DFT results

C₁₄H₂₃NOSi (space group P-1) by r²SCAN+rVV10 => unit cell volume 668.8 Å³, number of atoms in the cell 80, volume per atom 8.360 Å³
Ca-Ta-Ir-Ga compound Ca₂TaIr₄Ga₃ (space group P-4m2) by DFT-r2SCAN => unit cell volume 186.2 Å³, number of atoms in the cell 10, volume per atom 18.62 Å³